Computed values

[PET-OMAD-S (machine-learned potential)] ordered Ta0.5Nb0.5 in Cmmm: unit cell volume (4 atoms) = 70.47 Å³
[HSE] Ni2RhAl3 in P3m1: unit cell volume (6 atoms) = 78.66 Å³
[r2SCAN+rVV10] CaInSI in R3m: cell volume V (hexagonal axes) = 376.4 Å³, number of formula units Z = 3
[r²SCAN] LuHg2F7 in Imm2: cell volume = 251.2 Å³, number of atoms in the cell = 20